When tetragonal RaSr2CoO5 (I4/mcm) is calculated with r²SCAN+U, the electron DOS mass mde is 7.0 m₀, the CB effective density of states at 300 K is 4.7e+20 cm^-3, the energy separation to the next conduction band of the same spin is 0.00 eV, the hole effective mass is 1.1 m₀, the hole DOS mass mdh is 5.0 m₀ and the NV (300 K) is 2.8e+20 cm^-3.

When monoclinic DyErY2N4 (P2/m) is calculated with r²SCAN, the electron mass parallel to the b-axis is 0.20 m₀, the electron effective mass along [10−1] is 0.21 m₀ and the electron effective mass along [101] is 0.22 m₀.

We ran r²SCAN with HSE06 band edges on LaPd5 on β-Ga2O3(100) (remark: this method failed its lab check) and found that its Ec − EF at the interface is 0.40 eV and its EF − Ev at the interface is 3.79 eV.

We ran DD-RSH-CAM+SOC on trigonal CdZn5S4Se2 (P3m1) and found that its theoretical direct band gap is 2.172 eV.

We ran r²SCAN on hexagonal YScMg6 (P-6m2) and found that its shear modulus of elasticity is 21.2 GPa, its modulus of elasticity is 54.7 GPa, its Poisson ratio is 0.29, its density ρ is 2.42 g/cm³, its K is 43.8 GPa and its universal anisotropy index (5G_V/GR + KV/KR − 6) is 0.45.

When chalcopyrite cadmium germanium phosphide (I-42d) is calculated with HSE, the theoretical minimum direct band gap is 1.67 eV. In the lab, it shows a band gap of 1.8 eV (0 K).

When cubic MoMn4Ir (F-43m) is calculated with r²SCAN, the CIE L* is 83, the CIE a* is 0.00, the colour coordinate b* is 2 and the chroma in the CIE L*a*b* colour space is 2.

We ran r²SCAN+rVV10 on monoclinic GaVO2(OH)2 (C2/m) (temperature: 300) and found that its four-phonon scattering rate of heat-carrying phonons normalized to their total rate at 300 K (Boltzmann equation, r2SCAN functional) is 4.9 % and its Λ50 at 300 K (phonon BTE, r2SCAN) is 99.6 nm.

When tetragonal Cd2SnSiAs4 (I-42m) is calculated with r²SCAN+rVV10, the 1D u_rms(Cd) at 298 K is 0.132 Å, the 1D u_rms(Sn) at 298 K is 0.104 Å, the 1D u_rms(Si) at 298 K is 0.096 Å and the 1D u_rms(As) at 298 K is 0.107 Å.

We ran r²SCAN on the tetragonal ZrTiSi(001) surface (I4/mmm) and found that its work function φ is 3.2 eV.

When trigonal Si3C (P-3m1) is calculated with HSE, the atomic volume is 15 Å3/atom.

We ran HSE on the Ga 2p3/2 core level of ZnInGaO4 (R3m) and found that its binding energy below the valence band edge is 1112.28 eV.

We ran r²SCAN on BeGeAsP (I212121) and found that its vib. free energy (50 K) is 56 meV/atom, its vib. free energy (100 K) is 54 meV/atom, its vib. free energy (200 K) is 43 meV/atom, its vib. free energy (298 K) is 23 meV/atom, its vib. free energy (600 K) is -74 meV/atom and its vib. free energy (1000 K) is -259 meV/atom.

We ran r²SCAN on the (331) surface of Li3Ir (Fm-3m) and found that its work function φ is 2.9 eV.

We ran BLYP+D4+SOC on trigonal FrCu3S2 (P-3m1) (remark: doubtful) and found that its CBM effective mass is 0.48 m₀.

We ran r²SCAN+rVV10 on triclinic C19H12ClN3O (P-1) and found that its energy above hull (E_hull) is 273 meV/atom, its cohesive energy of the solid is 5.38 eV atom⁻¹ and its density ρ is 1.57 g/cm³.